{"formula": "rhombohedral CuGePS", "sg": "R3m", "xc": "r2SCANh", "total magnetic moment per atom [μB/atom]": 0.0}